Computed values

Calculations on RuCrSb2 (Pmc21) (spins parallel) with PBEsol yield an average DOS within approximately ±0.4 eV of the Fermi level of 0.616 states/eV per atom, a spin polarization near the Fermi level of 0.15 % and a largest atomic spin magnetic moment of 2.671 μ_B.
With r²SCAN, we obtain for Ni7Si (Fm-3m) an average DOS within approximately ±0.4 eV of the Fermi level of 0.910 states/eV per atom, a spin polarization near the Fermi level of -57.82 % and a largest atomic spin magnetic moment of 0.830 μ_B.
Calculations on a neutral calcium vacancy defect in Ca2MgGa3Al4 (P-4m2) (30-atom cell) with r2SCAN+rVV10+SOC yield an average DOS within approximately ±0.4 eV of the Fermi level of 0.243 states/eV per atom.
With HSEsol, we obtain for neutral interstitial gallium in BaGa (P63/mmc) (24-atom cell) (remark: doubtful) an average DOS within approximately ±0.4 eV of the Fermi level of 0.653 states/eV per atom.
Calculations on rock-salt ZnTe (Fm-3m) with PBEsol yield an average DOS within approximately ±0.4 eV of the Fermi level of 0.458 states/eV per atom.
With PBEsol, we obtain for NbCo6Si5 (Cmmm) (at 6 GPa) an average DOS within approximately ±0.4 eV of the Fermi level of 0.721 states/eV per atom.
Calculations on Ba2Pd4ZnAs3 (P-4m2) with rSCAN yield an average DOS within approximately ±0.4 eV of the Fermi level of 0.470 states/eV per atom.
With vdW-DF-cx, we obtain for Ti substituting for Nb (next to 4 Ge, 4 Nb, 4 Ni and 1 Si) in Nb2Ni2GeSi (P4mm) (1 in 8) an average DOS within approximately ±0.4 eV of the Fermi level of 0.725 states/eV per atom.
Calculations on a neutral molybdenum vacancy defect in V2Mo (Fd-3m) (24-atom cell) with r²SCAN yield an average DOS within approximately ±0.4 eV of the Fermi level of 1.002 states/eV per atom.
Calculations on Ir3CuAl4 (I4/mmm) (I4/mmm order with 42% unlike pairs) with WC yield an average DOS within approximately ±0.4 eV of the Fermi level of 0.282 states/eV per atom.
With HSE06, we obtain for sulfur at the selenium position in Pd5ZnSe (P4/mmm) (1 in 4) an average DOS within approximately ±0.4 eV of the Fermi level of 0.211 states/eV per atom.
With PBEsol, we obtain for V3Co2Ir (C2/m) an average DOS within approximately ±0.4 eV of the Fermi level of 1.151 states/eV per atom, an arithmetic mean of the Voigt and Reuss shear moduli of 94.41 GPa, an E_Hill of 253.0 GPa, a highest Γ-point phonon frequency of the simulation cell of 279.4 1/cm, an energy relative to the composition-weighted average of VIr and VCo in their P4/mmm forms of -3.312 meV/atom and a Poisson's ratio (Voigt–Reuss–Hill average) of 0.340.
Calculations on L11 PdAg with rSCAN yield an average DOS within approximately ±0.4 eV of the Fermi level of 0.770 states/eV per atom.
With r²SCAN, we obtain for a neutral Ca interstitial in CaLa2Pd2 (P4/mbm) (30-atom cell) an average DOS within approximately ±0.4 eV of the Fermi level of 0.831 states/eV per atom.
With PBEsol, we obtain for Co3RuNi4Si4 (Cm) (remark: doubtful: the cells may be in different spin or electronic states, so their differences needn't come from the stated change) an average DOS within approximately ±0.4 eV of the Fermi level of 0.779 states/eV per atom.
Calculations on titanium at the zirconium position in Zr2Ta2WC5 (C2/m) (1 in 6) with HSEsol+SOC yield an average DOS within approximately ±0.4 eV of the Fermi level of 0.190 states/eV per atom.
Calculations on zinc at the magnesium position in Mg2HfPd9 (P4/mmm) (1 in 4) with HSE06 yield an average DOS within approximately ±0.4 eV of the Fermi level of 0.537 states/eV per atom.
Calculations on Y3Zr3Sb5As (Cm) with r²SCAN yield an average DOS within approximately ±0.4 eV of the Fermi level of 0.469 states/eV per atom, a highest Γ-point phonon frequency of the simulation cell of 206.3 1/cm and an energy relative to the composition-weighted average of YZrSb2 and YZrAs2 in their R-3m forms of 11.17 meV/atom.
Calculations on Rh2ZnAuBi8 (I4/mmm) with OFR2 yield an average DOS within approximately ±0.4 eV of the Fermi level of 0.346 states/eV per atom.
With TM, we obtain for VMoMnGe (F-43m) (remark: not the ground state; doubtful) an average DOS within approximately ±0.4 eV of the Fermi level of 0.646 states/eV per atom, a spin polarization near the Fermi level of -49.87 % and a largest atomic spin magnetic moment of 1.883 μ_B.
With HSE06, we obtain for a neutral silicon vacancy defect (next to 4 Ge) in Sn2Si4CGe5 (R3) (24-atom cell) an average DOS within approximately ±0.4 eV of the Fermi level of 0.213 states/eV per atom.
With r²SCAN, we obtain for bismuth at the germanium position (site 1 of 2) in Fe2P-type Pd2Ge (16.7% Bi) an average DOS within approximately ±0.4 eV of the Fermi level of 0.200 states/eV per atom.
Calculations on Cu6MgGe (Amm2) with r²SCAN yield an average DOS within approximately ±0.4 eV of the Fermi level of 0.274 states/eV per atom and an energy relative to the P4/mmm ordering of 4.876 meV/atom.
With HSE06, we obtain for a neutral indium-on-silver antisite (site 3 of 8) in AuAg8In3 (P3m1) (48-atom cell) (remark: doubtful) an average DOS within approximately ±0.4 eV of the Fermi level of 0.213 states/eV per atom.
Calculations on neutral interstitial magnesium in Mg2AgGeTe4 (I-42m) (32-atom cell) with r²SCAN yield an average DOS within approximately ±0.4 eV of the Fermi level of 0.161 states/eV per atom.
With PBEsol, we obtain for a neutral iridium vacancy defect (site 1 of 3) in Ir5GaAl4 (P4/mmm) (40-atom cell) an average DOS within approximately ±0.4 eV of the Fermi level of 0.257 states/eV per atom.
Calculations on Fe3PtNi2 (Pmma) with PBEsol yield an average DOS within approximately ±0.4 eV of the Fermi level of 0.809 states/eV per atom, a spin polarization near the Fermi level of -29.54 % and a largest atomic spin magnetic moment of 2.756 μ_B.
Calculations on Co5Cu (P-6m2) with r²SCAN yield an average DOS within approximately ±0.4 eV of the Fermi level of 0.747 states/eV per atom, a spin polarization near the Fermi level of -64.95 % and a largest atomic spin magnetic moment of 1.897 μ_B.
Calculations on Ti3Pb (Pm-3n) with HSE03 (remark: doubtful: the cells may be in different spin or electronic states, so their differences needn't come from the stated change) yield an average DOS within approximately ±0.4 eV of the Fermi level of 0.495 states/eV per atom.
Calculations on V4NiZn (P4/mmm) with r²SCAN yield an average DOS within approximately ±0.4 eV of the Fermi level of 0.866 states/eV per atom and a highest Γ-point phonon frequency of the simulation cell of 343.6 1/cm.
Calculations on PtAuNiGa (P4/mmm) (2 + 2 superlattice) with HSE03 (remark: doubtful) yield an average DOS within approximately ±0.4 eV of the Fermi level of 0.471 states/eV per atom.
With GFN1-xTB (tight binding), we obtain for SnGe7 (Pm) an average DOS within approximately ±0.4 eV of the Fermi level of 0.092 states/eV per atom.